r2SCAN+rVV10 run on CuIn₆Sb₂ (P-62m) (remark: elastically unstable) finished: elastic stiffness constant C11 = 57.8 GPa, elastic stiffness constant C12 = 68.1 GPa, elastic stiffness constant C13 = 38.7 GPa, elastic stiffness constant C33 = 59.1 GPa, elastic stiffness constant C44 = 8.9 GPa
r²SCAN run on Ca2ZnGe2O7 (P-421m) finished: avg. Bader vol. (Ca) = 12.8 Å^3, avg. Bader vol. (Zn) = 10.1 Å^3, avg. Bader vol. (Ge) = 8.3 Å^3, avg. Bader vol. (O) = 15.9 Å^3